* cubic Se [Pm-3m, cubic]: rev-vdW-DF2 cell volume V (1 atom) 22.86 Å³
* orthorhombic ordered Ga0.25In0.75P0.25As0.75 [Pmm2, orthorhombic]: SevenNet-l3i5+D3(BJ) (machine-learned potential) cell volume V (8 atoms) 210.1 Å³, volume per atom 26.26 Å³
* Ta2VPtN [P4/mmm]: r2SCAN meta-GGA cell volume V (Z = 1) 70.15 Å³, volume per atom 14.03 Å³
* trigonal ordered HfS1.5Se0.5 [P3m1, trigonal]: rev-vdW-DF2 cell volume V 138.0 Å³, number of atoms in the cell 6
* monoclinic Te2GeO6 [P21/c, monoclinic]: GGA-PBEsol cell volume V 266.2 Å³, number of atoms in the cell 18
* triclinic AlSeCl7 [P1, triclinic]: r2SCAN+rVV10 cell volume V (Z = 2) 475.6 Å³
* monoclinic AuCrMg2 [C2/m, monoclinic]: r2SCAN meta-GGA cell volume V 1705 Å³, number of formula units Z 24, volume per atom 17.76 Å³
* monoclinic MoWSnS6 [Cm, monoclinic]: rVV10 cell volume V (Z = 2) 368.5 Å³
* tetragonal Co2La2O3S2 [I4/mmm, tetragonal]: HSE06 hybrid DFT (remark: not the ground state) cell volume V 289.2 Å³, number of formula units Z 2
* cubic AlGaPdRu [F-43m, cubic]: r2SCAN+D3(BJ)-ATM cell volume V (16 atoms) 217.2 Å³
* monoclinic MoHf2O6 [C2/m, monoclinic]: r2SCAN meta-GGA cell volume V 198.6 Å³, number of formula units Z 2
* orthorhombic Cd2Ni3Pt3 [Pmmm, orthorhombic]: r2SCAN meta-GGA cell volume V (8 atoms) 116.1 Å³
* orthorhombic IrNiMg2As2 [Ibam, orthorhombic]: r2SCAN meta-GGA cell volume V (Z = 4) 390.7 Å³, volume per atom 16.28 Å³
* orthorhombic WLa4Se2S [Fmmm, orthorhombic]: GGA-PBEsol cell volume V (Z = 8) 1707 Å³
* cubic ZnBa2TeO6 [Fm-3m, cubic]: HSEsol cell volume V (40 atoms) 523.2 Å³
* Na2BrI [Imma]: MS0 cell volume V (32 atoms) 950.0 Å³